Calculations on MnFeAl (P63/mmc) with r2SCAN meta-GGA yield a cell volume (Z = 2) of 80.10 Å³.
Calculations on Al₆Cu₂Pt₃Rh (I4mm) with HSE06 hybrid DFT yield a cell volume (24 atoms) of 332.1 Å³.
With r2SCAN meta-GGA, we obtain for Ag₄Cu₄O₇ (I4̄m2) a cell volume of 377.1 Å³ and a number of atoms in the cell of 30.
Calculations on Ge₂O₆Ti (P3̄1m) with DFT (PBEsol) yield a cell volume of 86.52 Å³ and a number of atoms in the cell of 9.
Calculations on AlCaIr₂Zr (I4̄m2) with DFT-LDA yield a cell volume of 193.6 Å³, a number of atoms in the cell of 10 and a volume per atom of 19.36 Å³.
With PET-OMat-S (machine-learned potential), we obtain for InGaAsBi (R3m) a cell volume (hexagonal axes, 12 atoms) of 378.6 Å³.
Calculations on CSi₇ (P4̄m2) with MEAM (force field) yield a cell volume (8 atoms) of 140.4 Å³.
With DFT (PBE), we obtain for AgTa₂ (Cmmm) a cell volume (Z = 4) of 215.6 Å³ and a volume per atom of 17.96 Å³.
With r²SCAN+rVV10, we obtain for Bi₂GaZr₅ (P4/mmm) a cell volume of 176.3 Å³, a number of atoms in the cell of 8 and a volume per atom of 22.04 Å³.
Calculations on Na2TiF6 (P-31m) with DFT (PBEsol) yield a cell volume of 117.0 Å³ and a number of formula units Z of 1.
Calculations on FeO₆RuSr₂ (I4/m) with r2SCAN meta-GGA yield a cell volume (Z = 2) of 240.4 Å³.
Calculations on L12 AuPd₃ (Pm3̄m) with PET-OMAD-S (machine-learned potential) yield a cell volume of 60.49 Å³ and a number of formula units Z of 1.
Calculations on Ge₃Si (P3m1) with DFT (PBEsol) yield a cell volume of 91.09 Å³ and a number of formula units Z of 1.
With BEEF-vdW, we obtain for Cu₂IrSc₄Zn (R3̄m) a cell volume (hexagonal axes, 24 atoms) of 425.2 Å³.
Calculations on AsHLiNi (P6̄m2) with r2SCAN meta-GGA yield a cell volume of 45.16 Å³ and a number of formula units Z of 1.
Calculations on MnPd (P4/mmm) with MACE-MPA-0 (machine-learned potential) (remark: doubtful: it relaxed to a cell whose proportions differ from the given one's by over 8%) yield a cell volume (Z = 1) of 30.39 Å³.